Formula, Symmetry, Method, Result
Co5Ta4, I4/mmm, PBEsol, volume of the conventional unit cell (Z = 2) 238.2 Å³
Cr3N2, R-3m, PBEsol, volume of the conventional unit cell (hexagonal axes) 128.7 Å³; number of formula units Z 3; volume per atom 8.580 Å³
Ga6Ag8InCdSr4, I-42m, PET-OMat-S (machine-learned potential), volume of the conventional unit cell (40 atoms) 933.4 Å³
ScY3O6, R-3, HSE06, "volume of the conventional unit cell (hexagonal axes, Z = 6) 841.8 Å³"